At the r²SCAN+U level, UInTlCl6 (space group P-31c, #163) shows a magnitude of the U spin magnetic moment with spin-orbit coupling of 1.78 Bohr magnetons and a net spin moment μ_S from a spin-orbit calculation of 1.90 μB per formula unit. According to r2SCAN, Ru3PuBa4O12 (space group R-3m, #166) has a magnitude of the Pu spin magnetic moment with spin-orbit coupling of 3.11 Bohr magnetons and a net spin moment μ_S from a spin-orbit calculation of 0.16 μB per formula unit. According to r²SCAN+rVV10, UNi2Rb2Te4 (space group P-1, #2) has a magnitude of the Ni spin magnetic moment with spin-orbit coupling of 0.85 Bohr magnetons and a magnitude of the U spin magnetic moment with spin-orbit coupling of 2.10 Bohr magnetons. According to r2SCAN, Hf3Fe2In3 (space group P-62m) has a magnitude of the Hf spin magnetic moment with spin-orbit coupling of 0.28 Bohr magnetons, a magnitude of the Fe spin magnetic moment with spin-orbit coupling of 2.09 Bohr magnetons and a net spin moment μ_S from a spin-orbit calculation of 2.60 μB per formula unit. According to r2SCAN, OsAgBa2O6 (space group I4/m, #87) has a magnitude of the Os spin magnetic moment with spin-orbit coupling of 0.38 Bohr magnetons. According to r2SCAN, CuCaBa2Sb2F14 (space group C2/c, #15) has a magnitude of the Cu spin magnetic moment with spin-orbit coupling of 0.75 Bohr magnetons and a net spin moment μ_S from a spin-orbit calculation of 1.00 μB per formula unit. According to r2SCAN, ordered FeTe0.5Se1.5 (space group Pm, #6) has a magnitude of the Fe spin magnetic moment with spin-orbit coupling of 3.19 Bohr magnetons. At the r²SCAN+U level, AmMn2Sr3O8 (space group Amm2, #38) shows a magnitude of the Mn spin magnetic moment with spin-orbit coupling of 3.08 Bohr magnetons, a magnitude of the Am spin magnetic moment with spin-orbit coupling of 5.25 Bohr magnetons and a net spin moment μ_S from a spin-orbit calculation of 12.83 μB per formula unit. At the r²SCAN+rVV10 level, Rb2Ac2NpS6 (space group C2/m) shows a magnitude of the Np spin magnetic moment with spin-orbit coupling of 2.79 Bohr magnetons and a net spin moment μ_S from a spin-orbit calculation of 2.87 μB per formula unit. At the r²SCAN+rVV10 level, OsHgBr6 (space group C2/c, #15) shows a magnitude of the Os spin magnetic moment with spin-orbit coupling of 1.06 Bohr magnetons. At the r2SCAN level, AmFr2F7 (space group C2/c, #15) shows a magnitude of the Am spin magnetic moment with spin-orbit coupling of 3.51 Bohr magnetons and a net spin moment μ_S from a spin-orbit calculation of 3.83 μB per formula unit. According to r²SCAN+U, Tl2PbCuF6 (space group P-1) has a magnitude of the Cu spin magnetic moment with spin-orbit coupling of 0.79 Bohr magnetons.